First-principles data

We ran r²SCAN+rVV10 on Cs2Te (cesium telluride) (Pnma) and found that its electron mass parallel to the c-axis is 0.29 mₑ, its electron m* (∥ b) is 0.29 mₑ and its electron effective mass along [100] is 0.39 mₑ.